Simulation summary

RhPd$_{2}$Bi in P4/mmm was studied in r2SCAN, where its electrons per atom (filled shells, Rh 4d) equals 8.5, its band centre from the Fermi level (filled shells, Rh 4d) equals -2.06 eV, its electrons per atom (filled shells, Pd 4d) equals 9.3, its band centre from the Fermi level (filled shells, Pd 4d) equals -2.91 eV, its electrons per atom (filled shells, Bi 6s) equals 1.7 and its band centre from the Fermi level (filled shells, Bi 6s) equals -11.58 eV.
The point defect Sn$_{In}$ in Cu$_{2}$ZnIn$_{2}$S$_{5}$ in Cm (2a site (0.6, 0, 0.6), most favorable growth conditions for the defect) was studied in r²SCAN with HSE06 band edges, where its formation energy with Fermi level in mid gap equals 0.33 eV.